First-principles data

## Cu16Zn8Sn7WS32 (Cm)
r2SCANh results
conventional cell volume (128 atoms): 2528 Å³

## NiPdSi (F4̄3m)
DFT-PBE results
conventional cell volume (12 atoms): 170.0 Å³
volume per atom: 14.16 Å³